Calculated properties

| Crystal | Space group | System | Theory | Remark | Result |
|---|---|---|---|---|---|
| Y2NpO6 | Immm | - | HSE06 | - | theoretical smallest valence-to-conduction band separation at the same k-point 2.54 eV |
| ZnNiSi2O6 | C2/c | - | r2SCAN+U | - | 11 component of the elastic stiffness tensor in Voigt notation 181 GPa; 12 component of the elastic stiffness tensor in Voigt notation 68.5 GPa; 13 component of the elastic stiffness tensor in Voigt notation 62.7 GPa; 22 component of the elastic stiffness tensor in Voigt notation 156 GPa; 23 component of the elastic stiffness tensor in Voigt notation 87.0 GPa; 33 component of the elastic stiffness tensor in Voigt notation 310 GPa |
| Ba4Sn3O10 | I4/mmm | - | r²SCAN | - | modulus of elasticity in shear 75.7 GPa; modulus of elasticity in tension 191 GPa; negative ratio of transverse to axial strain 0.26; ρ 6.91 g/cm3; K 133 GPa; universal anisotropy index A^U 0.09 |
| amorphous Sb24Se76 | - | - | r2SCAN+rVV10 | a learned potential made the glass; its conductivities tend to be high | Cahill minimum lattice thermal conductivity at 300 K 0.24 W m-1 K-1; Cahill-Pohl minimum thermal conductivity at high temperature 0.25 W m-1 K-1; longitudinal wave velocity 2.10 km/s; shear wave velocity 1.11 km/s |
| HgInAsSe | R3m | - | PBEsol | - | atomic volume 28.6 Å3/atom |
| CoPt2Ni2 | R3m | - | PBEsol+DMFT | - | maximum long-time d-shell magnetic moment in the paramagnetic phase 1.525 μ_B; highest instantaneous on-site magnetic moment of the d electrons 1.895 μ_B |
| CaInF5 | C2/c | indium antisite on the calcium site (InCa), in the growth that favours it most | r2SCAN with HSE06 band edges | - | defect formation energy E^f for a mid-gap Fermi level -1.30 eV |
| hexagonal Ga2S3 | P61 | F on S's site, site 6a at 0.01 0.67 0.71, in the growth that favours it most | r2SCAN with HSE06 band edges | - | defect formation energy E^f for a mid-gap Fermi level 0.83 eV |